tetragonal AlB2N3 (No. 119) ((001) biaxial strain, ε = +0.8%) was studied in PBEsol, where its bulk modulus equals 290 GPa.
Within PET-OMAD-S (machine-learned potential), CsCl-type RhAl (1.5 GPa) is found to have a bulk modulus of 197 GPa.